First-principles data

* BaSr$_{2}$Mn$_{2}$Si$_{4}$O$_{14}$ (#5), at 600 K: r2SCAN+U lattice thermal conductivity along the a axis 1.8 W/(m K), lattice thermal conductivity along [010] 1.9 W/(m K), phonon thermal conductivity parallel to c 2.1 W/(m K)
* Cs2PaTe3O12 (R-3m): r²SCAN L* 38, redness (a*) 0.00, CIELAB yellow-blue coordinate b* -9, CIELAB chroma C* 9
* MnPd$_{5}$As (#123), Si at the As position (Si$_{As}$), 1 in 4: r²SCAN ΔE$_{sub}$ -0.64 eV
* ScInO$_{3}$ (#31), on the lattice of YScO3: HSE06 mean nearest-neighbour distance 2.155 Å, avg. 1NN shell distance (In site) 2.338 Å
* SrP$_{6}$N$_{12}$H$_{4}$ (#42): r²SCAN conduction-band effective mass 0.89 m₀
* C$_{10}$H$_{11}$F$_{3}$O$_{2}$S (#4): r2SCAN+rVV10 hole effective mass along b 2.5 m₀, hole mass parallel to the c-axis 3.2 m₀, m$_{h}$* (⊥ bc plane) 28 m₀
* Sn4Si7C (Pm), +2% biaxial strain in the (010) plane: r²SCAN a 7.110 Å, unit cell dimension b 3.930 Å, length of lattice vector c 9.895 Å, ρ$_{calc}$ 4.105 g/cc, mean nearest-neighbour distance 2.343 Å, shortest C–neighbor distance in the first coordination shell 1.942 Å
* VCo2 (Immm): r²SCAN (remark: doubtful) net magnetization 0.79 μ_B/atom
* In$_{3}$Al$_{3}$Sb$_{2}$As$_{4}$ (#156), -1% biaxial strain in the (11-20) plane: MACE-MPA-0 (machine-learned potential) (remark: without LO-TO splitting) highest Γ-point phonon frequency 344 cm-1
* double perovskite Cs$_{2}$NaFeCl$_{6}$: r2SCAN+D4 ΔE$_{f}$ -1.89 eV/atom
* Ba$_{2}$NdAlO$_{5}$ (#4): r²SCAN single-crystal elastic constant C11 117 GPa, single-crystal elastic constant C12 51.7 GPa, single-crystal elastic constant C13 27.8 GPa, single-crystal elastic constant C22 147 GPa, single-crystal elastic constant C23 37.1 GPa, single-crystal elastic constant C33 121 GPa
* MoFeRhNi(100) (#119), 3.6 Å film: r²SCAN (remark: doubtful) calculated band gap E$_{g}$ 0.00 eV
* Ca$_{2}$ZnGa (#225): PET-OMat-S (machine-learned potential) lowest ω$_{opt}$(Γ) (< 0 if imaginary) 67.12 cm-1
* V$_{3}$CrIr$_{4}$ (#65): r²SCAN density of states at the Fermi level with spin-orbit coupling 0.73 per eV per atom, spin-orbit-corrected cohesive energy E$_{coh}$ 5.86 eV/atom
* LuTiO3Cl (C2/m), at 300 K: r²SCAN ω at 50% κ$_{ph}$ accumulation (100 nm grains) 74 cm-1, ω at 90% κ$_{ph}$ accumulation (100 nm grains) 382 cm-1
* Ni$_{3}$In$_{2}$ (#164): SG4 average volume per atom 15.3 Å³/atom
* Pm-3m SrTiO3(110) on Pnma LaGaO3(100): r2SCAN+rVV10 work of separation 3.07 J/m², closest atomic contact across the interface 1.95 Å, dipole-induced potential shift at the interface -0.0497 eV
* Sr$_{4}$As$_{2}$O (#139): r2SCAN and r2SCAN+rVV10 highest polar longitudinal optical phonon frequency 404 cm-1
* WRu$_{2}$Al (#225): r²SCAN calculated band gap E$_{g}$ 0.00 eV
* P2TeO7 (P-1): r²SCAN bulk modulus B$_{0}$ 30 GPa
* K$_{2}$BaOsO$_{5}$ (#71): HSE06 calculated band gap E$_{g}$ 1.27 eV
* In3Al2GaN6 (C2/m): r²SCAN ΔE$_{f}$ -0.35 eV/atom
* BaMnSnS$_{4}$ (#43): r2SCAN+rVV10 bulk modulus B$_{0}$ 37 GPa
* La$_{2}$CrGa$_{6}$ (#225): r²SCAN 5d orbital population per La atom (occupied states) 2.3, band center ε_5d − E$_{F}$ of occupied La states -2.42 eV, 4f orbital population per La atom (occupied states) 0.2, band center ε_4f − E$_{F}$ of occupied La states -1.50 eV, 3d orbital population per Cr atom (occupied states) 5.0, band center ε_3d − E$_{F}$ of occupied Cr states -1.78 eV